Task: estimate the r2SCAN meta-GGA result for Mg2RhGe2 [C2/m].
Answer: unit cell volume (Z = 4) 355.2 Å³

Task: estimate the r2SCAN meta-GGA result for ZnCdBe$_2$Se$_4$ [Cm].
Answer: unit-cell volume (16 atoms) 337.2 Å³

Task: estimate the r²SCAN+rVV10 result for SnSc$_2$I$_2$ [R$\bar{3}$m].
Answer: cell volume V (hexagonal axes, Z = 3) 458.6 Å³

Q: What does r²SCAN+rVV10 give for GaRh$_3$C [Pm$\bar{3}$m]?
A: The unit cell volume is 64.15 Å³ and the number of formula units Z is 1.

Q: What does DFT (PBEsol) give for MgBaS$_2$ [Pnma]?
A: The unit cell volume is 405.3 Å³ and the number of atoms in the cell is 16.

Q: What does DFT-LDA give for bcc titanium?
A: The unit-cell volume is 31.60 Å³ and the number of atoms in the cell is 2.

Task: estimate the DFT (PBEsol) result for A15 Ta$_3$Si.
Answer: conventional cell volume 130.4 Å³ and number of formula units Z 2

Q: What does r2SCAN meta-GGA give for Al$_2$Si [Cmcm]?
A: The conventional cell volume is 2685 Å³ and the number of atoms in the cell is 156.

Q: What does PET-MAD-S 1.6+D3(BJ) (machine-learned potential) give for 16H polytype of cadmium iodide [P6$_3$mc]?
A: The cell volume V is 852.5 Å³, the number of formula units Z is 8 and the volume per atom is 35.52 Å³.

Q: What does DFT (PBEsol) give for ordered Mg$_{0.6}$Zn$_{0.4}$Te [I$\bar{4}$m2]?
A: The unit cell volume is 622.6 Å³, the number of atoms in the cell is 20 and the volume per atom is 31.13 Å³.

Q: What does LAK give for NbTaAs$_2$ [Imm2]?
A: The unit-cell volume is 144.5 Å³ and the number of formula units Z is 2.

Q: What does r²SCAN+rVV10 give for Cu2Ni3S4 [I-42d]?
A: The volume of the unit cell (36 atoms) is 546.8 Å³.

Task: estimate the r2SCAN meta-GGA result for Ba$_6$Sb$_4$O$_9$ [P3m1].
Answer: conventional cell volume 442.1 Å³ and number of atoms in the cell 19

Q: What does r2SCAN meta-GGA give for Au$_3$AgY$_2$Mg$_2$ [I4mm]?
A: The unit cell volume (Z = 2) is 328.6 Å³ and the volume per atom is 20.54 Å³.

Q: What does r2SCAN meta-GGA give for Zr15SiO32 [P1]?
A: The unit cell volume (Z = 1) is 561.1 Å³ and the volume per atom is 11.69 Å³.

Q: What does r2SCAN meta-GGA give for AlAs2GaIn2Sb2 [Pm, no. 6]?
A: The unit cell volume is 229.2 Å³ and the number of formula units Z is 1.